Crystal	Symmetry	System	Theory	Remark	Result
NiGd2BaO5	Immm	-	r²SCAN+U	-	Néel point 52 K; mean-field transition temperature T_MF 219 K; asymptotic Curie temperature -18 K; magnon energy bandwidth 67 meV; maximum magnon velocity v_max 1.9 km s⁻¹; slowest magnon speed 0.39 km s⁻¹
BiSb3Te6	R-3m	Bi interstitial (Bi_i)	HSE06	-	(+2/+3) triple donor level above the valence band 0.52 eV; (+2/+3) triple donor level below the conduction band 0.00 eV
β-stannous selenide	-	Br replacing Se (Br_Se)	r²SCAN+rVV10 with HSE06 band edges	By its imaginary polar vibration the perfect crystal would distort at 0 K, and these numbers are for the undistorted form	(0/+1) donor level below the conduction band 0.00 eV
Cu3Sr2Ge	Fmmm	-	r²SCAN	-	ε′(633 nm) -10; ε_2 at 633 nm 12